First-principles data

At the Boltzmann equation in r2SCAN+U level, LiMnVO4 [Cmcm] shows a coherence fraction κC/κL at 300 K (r2SCAN+U, BTE) of 6.77 % and an average phonon linewidth-to-frequency ratio at 300 K from the Boltzmann transport equation with r2SCAN+U of 4.23 %. According to r2SCAN+rVV10, Cd5ZnSSe5 [R3] has a computed min. direct gap of 1.268 eV. According to r2SCAN+U, Li2WF6 [P4_2/mnm] has a valence band effective density of states Nv at 300 K of 1.6e+20 cm⁻³ and an E(VB) − E(VB−1) in the spin channel of the valence-band maximum of 0.00 eV. At the DFT (r2SCAN) level, CoGaSn [F-43m] shows a L* value of 75, an a* coordinate in CIELAB color space of 2, a color parameter b* of -7 and a chroma (C*ab) of 7. According to DFT (r2SCAN), YPtZn [P-62m] has a L* value of 76, an a* coordinate in CIELAB color space of 3, a color parameter b* of 5 and a chroma (C*ab) of 6. According to r2SCAN with HSE06 band edges, the point defect Se_P in LaAs2P3 [P2_1/m] (lattice site 2e (0.28, 0.25, 0.93), growth environment where the defect forms most readily) (remark: further charges may be stable) has a formation energy with the Fermi level at midgap of 1.88 eV. According to r2SCAN and r2SCAN+rVV10, Ba3LaInS6 [R-3c] has a highest polar LO phonon frequency of 299 1/cm. According to MS0, Pd3Te8 [R-3] (under an applied pressure of 4 GPa) has a volume per atom of 23.2 Å³ per atom. According to DFT (r2SCAN), the B 1s core level of Ta2B [I4/mcm] (reference: ZrB2, in space group 191) has a binding energy below the Fermi energy of 187.29 eV, a ΔBE of -0.61 eV, an initial-state contribution to the core-level shift of -0.30 eV and a screening contribution to the core-level shift of -0.31 eV. At the HSE06+D3 level, C6H4INO [P2_1] shows a computed min. direct gap of 2.503 eV. According to MS0, Nb3Mo3Ni2 [P4mm] has a volume per atom of 15.2 Å³ per atom. According to RPA+ on HSE06's orbitals, diffusion of interstitial P in ZnSe (zinc-blende, +1 charge state) (remark: this method missed its lab check) has an energy barrier for migration in three dimensions of 0.86 eV. According to r2SCAN+U, CuMn2(PO4)2 [P-1] has an average self-force constant of Cu of 220 N/m, an average self-force constant of Mn of 144 N/m, an average self-force constant of P of 977 N/m and an average self-force constant of O of 334 N/m. According to DFT (r2SCAN), Sc2PdCuAl4 [Amm2] has an absorptive part of the interband relative permittivity at 0.5 eV of 28, an absorptive part of the interband relative permittivity at 0.75 eV of 30, an absorptive part of the interband relative permittivity at 1 eV of 43, an absorptive part of the interband relative permittivity at 1.25 eV of 36, an absorptive part of the interband relative permittivity at 1.5 eV of 33 and an absorptive part of the interband relative permittivity at 2 eV of 22. According to DFT (r2SCAN), HfZr2Ni2Pt2As4 [Pm] has a mean Bader atomic volume of hafnium of 13.3 Å^3, a mean Bader atomic volume of zirconium of 13.6 Å^3, a mean Bader atomic volume of nickel of 12.7 Å^3, a mean Bader atomic volume of platinum of 21.3 Å^3 and a mean Bader atomic volume of arsenic of 20.1 Å^3. At the r2SCAN+rVV10 level, a film of tetragonal KN3(112) on tetragonal BaTiO3(100) shows an ideal work of separation (W_sep) of 0.84 J/m^2, a minimum distance across the interface d_min of 2.18 angstrom and an interfacial dipole shift of -1.31 eV.